| Compound | Space group | Method | Result |
|---|---|---|---|
| Ag1 Cl6 Mg1 V1 | P-31c, no. 163 | r²SCAN+U | hole eff. mass (ab plane) 8.6 m_e; c-axis hole effective mass 3.6 m_e |
| Br3 Ca6 N1 P2 | C2/m, no. 12 | r²SCAN+rVV10 | m*h,b 2.6 m_e; hole effective mass along a 2.7 m_e; effective mass of holes along c* 45 m_e |
| K2TlLaO4 | P2/m | r2SCAN meta-GGA | m*h,b 2.3 m_e; hole eff. mass (17° from [101]) 3.4 m_e; hole eff. mass (12° from [10−1]) 10 m_e |
| Mn2 O4 Sr2 Te1 | Pnma, no. 62 | r2SCAN meta-GGA | c-axis hole effective mass 0.28 m_e; hole effective mass along a 1.7 m_e |